When rhombohedral Sn2SeTe in R-3m, rhombohedral is calculated with PBE, the volume of the conventional unit cell (hexagonal axes) is 363.2 Å³, the number of formula units Z is 3 and the volume per atom is 30.26 Å³.

We ran r²SCAN+U+rVV10 on triclinic KTlCuBr4 in P-1, triclinic and found that its volume of the conventional unit cell is 428.4 Å³ and its number of formula units Z is 2.